Hg2SrO2Cl2 [#14], Pr_Hg, site 4e at 0.4 0.67 0.37, in equilibrium with the phases into which the crystal would decompose by r²SCAN with HSE06 band edges (remark: further charges may be stable) -> formation energy with Fermi level in mid gap 0.16 eV
Te2O3F2 [P-1], F on O's site, site 2i at 0.14 0.68 0.07, in the growth that favours it most by r²SCAN+rVV10 with HSE06 band edges (remark: further charges may be stable) -> formation energy with Fermi level in mid gap 0.08 eV